Computed values

B2 LiPd
functional: PBE
unit cell volume (2 atoms): 26.75 Å³
volume per atom: 13.38 Å³

Ag3In in P-6m2, #187
functional: GAM
unit cell volume (4 atoms): 82.45 Å³

Al2GaPO7 in Cm, #8
functional: PBEsol
unit cell volume: 230.9 Å³
number of atoms in the cell: 22

PbMg4Se5 in Imm2, #44
functional: MACE-MPA-0 (machine-learned potential)
unit cell volume: 588.0 Å³
number of atoms in the cell: 20
volume per atom: 29.40 Å³

AlInN2 in Cm
functional: PBEsol
unit cell volume (16 atoms): 204.7 Å³

YZnTlC2 in P-4m2, #115
functional: PBE
unit cell volume (5 atoms): 95.93 Å³
volume per atom: 19.19 Å³

ordered Mg0.5Zn0.5Te in Pmn21, #31
functional: PBEsol
unit cell volume: 244.3 Å³
number of atoms in the cell: 8

WMnFeAl in F-43m, #216
functional: r2SCAN+rVV10
unit cell volume (16 atoms): 195.6 Å³